DFT results

compound  functional  net magnetic moment [μB/atom]
black dioptase (copper metasilicate)  r2SCAN+U  0.0